Calculated properties

compound & space group & functional & result \\
\hline
Sr$_{3}$Mg$_{2}$Cu$_{2}$Sb$_{4}$ & No. 164 & r2SCAN+rVV10 & C$_{11}$ 107 GPa; C$_{12}$ 31.8 GPa; C$_{13}$ 24.5 GPa; C$_{33}$ 74.9 GPa; C$_{44}$ 34.0 GPa; C$_{14}$ 3.8 GPa \\
lanthanum oxycarbonate (La$_{2}$O$_{2}$(CO$_{3}$)) & No. 15 & r2SCAN & C$_{46}$ 0.3 GPa \\
Ti$_{2}$SbSe$_{6}$ & No. 12 & r2SCAN+rVV10 & C$_{44}$ 23.0 GPa; C$_{55}$ 28.6 GPa; C$_{66}$ 21.8 GPa; C$_{15}$ 14.4 GPa; C$_{25}$ 12.0 GPa; C$_{35}$ 22.5 GPa \\
YRh4In3 & P4/mmm & r2SCAN & C$_{11}$ 237 GPa; C$_{12}$ 92.6 GPa; C$_{13}$ 134 GPa; C$_{33}$ 193 GPa; C$_{44}$ 72.8 GPa; C$_{66}$ 71.3 GPa \\
Ni$_{2}$VTeSe$_{2}$ & No. 11 & r2SCAN+rVV10 & C$_{11}$ 31.9 GPa; C$_{12}$ 19.2 GPa; C$_{13}$ 23.4 GPa; C$_{22}$ 101 GPa; C$_{23}$ 21.2 GPa; C$_{33}$ 81.9 GPa \\
ordered Hf$_{1.5}$Ti$_{0.5}$BiP & No. 156 & r2SCAN & C$_{11}$ 180 GPa; C$_{12}$ 72.9 GPa; C$_{13}$ 87.6 GPa; C$_{33}$ 197 GPa; C$_{44}$ 102 GPa; C$_{14}$ 4.7 GPa \\
MgSn$_{2}$Se$_{4}$ & No. 12 & r2SCAN+rVV10 & C$_{44}$ 29.9 GPa; C$_{55}$ 32.3 GPa; C$_{66}$ 29.8 GPa; C$_{15}$ -10.3 GPa; C$_{25}$ 4.4 GPa; C$_{35}$ -2.5 GPa \\
Pt2AgGe4 & C2/m & r2SCAN & C$_{44}$ 11.6 GPa; C$_{55}$ 12.8 GPa; C$_{66}$ 18.0 GPa; C$_{15}$ 6.4 GPa; C$_{25}$ -4.2 GPa; C$_{35}$ -0.3 GPa \\
Fr$_{2}$YbBr$_{4}$ & No. 139 & r2SCAN+rVV10 & C$_{11}$ 43.7 GPa; C$_{12}$ 5.9 GPa; C$_{13}$ 8.0 GPa; C$_{33}$ 37.2 GPa; C$_{44}$ 2.4 GPa; C$_{66}$ 8.0 GPa \\
Y$_{2}$TaC$_{2}$ & No. 15 & r2SCAN & C$_{46}$ 3.4 GPa \\
CdBeS$_{2}$ & No. 33 & r2SCAN & C$_{11}$ 116 GPa; C$_{12}$ 58.4 GPa; C$_{13}$ 41.9 GPa; C$_{22}$ 127 GPa; C$_{23}$ 51.6 GPa; C$_{33}$ 145 GPa \\
MoPt2-type CrNi$_{2}$ & No. 71 & r2SCAN & C$_{44}$ 155 GPa; C$_{55}$ 58.2 GPa; C$_{66}$ 152 GPa \\
Rh2GeSi & P21/m & r2SCAN & C$_{44}$ 101 GPa; C$_{55}$ 104 GPa; C$_{66}$ 94.0 GPa; C$_{15}$ -7.0 GPa; C$_{25}$ -2.1 GPa; C$_{35}$ 9.7 GPa \\
La$_{3}$Ag$_{2}$In$_{2}$ & No. 12 & r2SCAN & C$_{44}$ 33.1 GPa; C$_{55}$ 21.0 GPa; C$_{66}$ 15.9 GPa; C$_{15}$ 12.7 GPa; C$_{25}$ 4.1 GPa; C$_{35}$ 7.7 GPa \\
Ni3Sn-type lanthanum trialuminide & - & r2SCAN & C$_{11}$ 96.6 GPa; C$_{12}$ 49.3 GPa; C$_{13}$ 36.4 GPa; C$_{33}$ 156 GPa; C$_{44}$ 65.9 GPa \\
CaLaMnSnO$_{6}$ & No. 1 & r2SCAN+U & C$_{45}$ 1.0 GPa; C$_{46}$ -2.4 GPa; C$_{56}$ 2.2 GPa \\